First-principles data

compound & space group & method & result \\
\hline
U3TiSb5 & P63/mcm & r²SCAN+rVV10 & mean atomic volume 25.2 Å³ per atom \\
Bi2GeN2O2 & P-3m1 & HSEsol & calculated minimum vertical band gap 1.915 eV; median optical excitation energy 5.298 eV \\
cubic Ti$_{4}$As$_{3}$ & I$\bar{4}$3d & PBEsol & shear modulus of elasticity 82 GPa; Young's modulus 207 GPa \\
rhombohedral TiCdCl$_{6}$ & R$\bar{3}$ & HSE06+BSE & exciton binding energy (lowest direct state) 1.018 eV; E$_{opt}$ (first bright exciton) 2.402 eV; strong optical absorption onset E$_{onset}$ at 10 μm⁻¹ 2.349 eV \\